Simulation summary

Crystal	Symmetry	System	Method	Remark	Result
Na3TbEr2Te6	C2/m	-	r2SCAN+rVV10	-	CBM effective mass 0.45 mₑ
CoGeTe3	R-3	-	r2SCAN+rVV10	-	incompressibility 37 GPa
SrSnV2O8	P-3m1	-4.5% biaxial strain in the (11-20) plane, other dimensions held	DFT-HSE06	-	calculated band-gap energy 5.01 eV
NaTaO3(001)/CoAl(110) interface	-	-	r2SCAN+rVV10	this method failed its lab check	reversible work per unit area to separate the interface into two free surfaces 1.13 J/m^2; work of adhesion (limited to the metal's work of cohesion) 1.13 J/m^2; Young contact angle θY 125 deg